Computed values

r²SCAN with HSE06 band edges predicts that Ga vacancy in Sr2ScGaO5 (Ima2) (remark: further charges may be stable) has a 300 K emission peak width (FWHM) for capture of a CBM electron by the -2 charge state of 0.72 eV.

GGA-PBEsol predicts that Mg2Zn2S3Te (R3m) has a formation energy of -0.89 eV atom⁻¹.